DFT results

## Tc₃Si [C2/m]
PBEsol results
unit cell volume (Z = 8): 425.6 Å³